At the r²SCAN level, tetragonal SrNi₂Si₂N [No. 139] shows a density of states at the Fermi level of 0.32 per eV per atom.

At the r2SCAN+U and HSE06 level, TlMnCl3 [Pnma] shows a static dielectric constant ε_0 of 18.

At the r²SCAN level, orthorhombic Ca-Fe-Rh-Sn compound Ca₂FeRhSn₄ [No. 38] shows a total magnetic moment per atom of 0.3 μB/atom.

At the r2SCAN+rVV10 level, pyrite-type CdSe₂ shows a K_0 of 60 GPa.

According to r²SCAN, monoclinic Ca₃Ga₂Ge₂ (calcium gallium germanide) [No. 12] has a reflectance at 450 nm of 46 %, a reflectance at 550 nm of 41 %, a reflectance at 633 nm of 48 % and a reflectance at 650 nm of 48 %.

At the HSE06 level, trigonal BaBi₃Ge₃As₅O₂₄ [No. 143] shows a computed band gap E_g of 3.7 eV.

At the r²SCAN level, orthorhombic Y-Ru-Rh-Ga compound Y₂RuRhGa [No. 44] shows a Drude plasma frequency of 3.76 eV, a root-mean-square Fermi velocity of 4.60 ×10⁵ m/s, a resistivity–mean free path product (ρλ) of 16.9 ×10⁻¹⁶ Ω m², a minimum plasma energy ħω_p of 3.11 eV, a largest principal plasma frequency of 4.76 eV and a figure of merit ρλ along the optimal transport axis of 10.9 ×10⁻¹⁶ Ω m².

At the r²SCAN level, hexagonal Zr₅Sn₃B (zirconium tin boride) [No. 193] shows an electron occupation of the 2p subshell per boron atom of 2.4 and a boron 2p band centre (filled states only, Fermi level at zero) of -2.24 eV.

According to r2SCAN+U, monoclinic Mn₂Ta₂O₇ (manganese tantalum oxide) [No. 12] (T = 300 K) has a phononic part of the thermal conductivity of 2.0 W/m-K, a phonon thermal conductivity of the isotopically pure crystal of 2.0 W/m-K, a lattice thermal conductivity at a grain size of 100 nm of 1.8 W/m-K, a lattice thermal diffusivity of 0.90 mm²/s, an isochoric heat capacity Cv of 2.26 MJ/(m³ K) and a heat-capacity-weighted anharmonic phonon linewidth as a percentage of frequency of 6.7.

At the r²SCAN level, tetragonal Ru-Ta-Al compound Ru₂TaAl [No. 123] shows an interband ε_2 at 0.5 eV of 1.8, an interband ε_2 at 0.75 eV of 25, an interband ε_2 at 1 eV of 20, an interband ε_2 at 1.25 eV of 17, an interband ε_2 at 1.5 eV of 18 and an interband ε_2 at 2 eV of 17.

At the AM05 level, rhombohedral Sc₂O₃ (scandium oxide) [No. 148] (remark: doubtful: it includes the strain energy of another functional's geometry) shows a structural energy difference relative to the C2/m form of 7.45 meV atom⁻¹.

At the r2SCAN+rVV10 with HSE06 band edges level, the tetragonal CuInS₂(101)/tetragonal CuAlSe₂(101) heterojunction (remark: not checked against measurements) shows a valence band discontinuity ΔE_v (positive if higher in CuInS₂) of 0.04 eV and a conduction band discontinuity ΔE_c (positive if higher in CuInS₂) of -1.08 eV.

According to r²SCAN, monoclinic NiCr₂S₄ (nickel chromium sulfide) [No. 12] (T = 300 K) has a phonon frequency at 50% of cumulative κ_lat (grain size 100 nm) of 90 1/cm and a phonon frequency at 90% of cumulative κ_lat (grain size 100 nm) of 192 1/cm.

At the r2SCAN+U level, NiCo2(AsO4)2 [C2/m] shows a K_0 of 155 GPa.

At the OFR2 level, triclinic C₆Al₂Cl₁₀N₂S₄ [No. 2] shows a computed band gap E_g of 0.9 eV.

At the r²SCAN level, trigonal SrAl₂C₂ (strontium aluminum carbide) [No. 164] (T = 300 K) shows a wavenumber below which vibrational modes carry 50% of the heat current of 94 1/cm and a wavenumber below which vibrational modes carry 90% of the heat current of 304 1/cm.

According to r2SCAN+rVV10, hexagonal BaPtSb (barium platinum antimonide) [No. 194] has a Drude plasma frequency of 4.30 eV, a root-mean-square Fermi velocity of 4.60 ×10⁵ m/s, a resistivity–mean free path product (ρλ) of 16.2 ×10⁻¹⁶ Ω m², a minimum plasma energy ħω_p of 1.18 eV, a largest principal plasma frequency of 5.20 eV and a figure of merit ρλ along the optimal transport axis of 11.4 ×10⁻¹⁶ Ω m².

At the r2SCAN+SOC level, La3YS6 [P3m1] shows a formation energy per atom of -2.4 eV per atom.

At the r²SCAN level, Tl3Np2VS6 [C2/m] shows a modulus of the Np atomic spin moment with SO coupling of 3.22 μB, a modulus of the V atomic spin moment with SO coupling of 2.35 μB and a net spin magnetisation including spin-orbit coupling of 9.71 μB per formula unit.

According to r²SCAN, Na3Fe2Se4 [Pnma] has a Néel temperature of 212 K, a mean-field ordering temperature of 993 K, a paramagnetic Curie temperature θ_p of -307 K, a bandwidth of spin-wave excitations of 142 meV, a largest spin-wave velocity of 38 km s⁻¹ and a minimum spin-wave velocity of 12 km s⁻¹.

According to r2SCAN+rVV10, monoclinic Cs₂Ac₂ZrSe₆ (cesium actinium zirconium selenide) [No. 12] has a formation energy per atom of -1.9 eV per atom.

According to r2SCAN+rVV10, tetragonal Cs₂NaTaTe₄ (cesium sodium tantalum telluride) [No. 121] has a total magnetic moment per atom of 0.0 μB/atom.

According to r2SCAN+SOC, hole-type charge carriers in hexagonal SrCuAs (strontium copper arsenide) [No. 194] (remark: The undoped crystal's own electrons and holes change the coefficient by 10 μV/K or more up to 10¹⁹ per cm³ at 300 K, up to 10¹⁹ at 600 K and up to 10²⁰ at 900 K, and the second set's often at heavier doping and lower temperature too. Those values hang on the gap, and on giving electrons and holes the same relaxation time. r2SCAN usually makes a gap too narrow. HSE06 gives these bands a gap of 0.49 eV) has a thermopower at 900 K for a doping level of 1e+18 cm⁻³ of 52 μV/K, a thermopower at 900 K for a doping level of 1e+19 cm⁻³ of 63 μV/K and a thermopower at 900 K for a doping level of 1e+20 cm⁻³ of 117 μV/K.

At the r²SCAN level, triclinic La₂MoO₄(SeO₃)₂ [No. 2] shows an average Bader volume of La of 18.1 Å³, an average Bader volume of Mo of 10.6 Å³, an average Bader volume of Se of 14.9 Å³ and an average Bader volume of O of 15.3 Å³.